Simulation summary

Task: estimate the r²SCAN with the gap of HSE06, with independent particles result for BeAl2SiN4 (I-42m).
Answer: maximum principal index of refraction at λ = 450 nm 2.08